Simulation summary

[r2SCAN meta-GGA] monoclinic Hf₂ScYAs₄ [P2/m]: Fermi-level density of states = 0.40 per eV per atom
[r²SCAN+rVV10] orthorhombic In₄SeS₅ [Pmmn]: volume per atom = 24 A^3/atom
[r2SCAN meta-GGA] monoclinic Y₂Na₂B₂TeO₁₀ [P2₁/c]: Pugh's ratio B/G = 2.26, longitudinal elastic wave velocity (vl) = 6.28 km/s, shear sound velocity = 3.31 km/s, average speed of sound = 3.71 km/s, Debye characteristic temperature = 481 K, glass limit of κ_lat = 1.4 W/mK
[DFT (PBEsol)] cubic barium iron tantalate [Fm-3m] (remark: not the ground state): maximum spin magnetic moment on a single atom = 3.924 Bohr magnetons
[DFT-LDA] tetragonal Mg₄CsPAs₂ [P4/mmm], -2% (100) biaxial strain: softest optical mode frequency at q = 0 (negative if unstable) = 53.69 1/cm
[r2SCAN meta-GGA] AgZnAlF6 [P-31c]: mean Bader atomic volume of silver = 20.3 Å³, mean Bader atomic volume of zinc = 8.8 Å³, mean Bader atomic volume of aluminum = 3.0 Å³, mean Bader atomic volume of fluorine = 14.2 Å³
[MS0] orthorhombic AlPt₃Fe₂ [Cmmm], ferromagnetic: net magnetization = 1.1 Bohr magnetons per atom
[r2SCAN meta-GGA] tetragonal SnRh₁₅Ti₄ [P4/mmm]: imaginary dielectric function ε2 (interband only) at 0.5 eV = 68, imaginary dielectric function ε2 (interband only) at 0.75 eV = 50, imaginary dielectric function ε2 (interband only) at 1 eV = 61, imaginary dielectric function ε2 (interband only) at 1.25 eV = 52, imaginary dielectric function ε2 (interband only) at 1.5 eV = 43, imaginary dielectric function ε2 (interband only) at 2 eV = 39
[r²SCAN+rVV10] KYS2 [R-3m]: hydrostatic pressure coefficient of the energy gap = -42.2 meV/GPa, computed band gap volume deformation potential = 2.07 eV, computed dE_g^dir/d ln V = 2.06 eV, B = 49.0 GPa
[r2SCAN meta-GGA] hexagonal PdZr₆Te₂ [P-62m]: formation enthalpy = -0.7 eV per atom
[r2SCAN meta-GGA] monoclinic Au₆Pd₂Mn [C2/m]: elastic constant C46 = 0.2 GPa
[r2SCAN meta-GGA] CaIrGe3 [I4mm]: imaginary dielectric function ε2 (interband only) at 3 eV = 15, imaginary dielectric function ε2 (interband only) at 5 eV = 8.4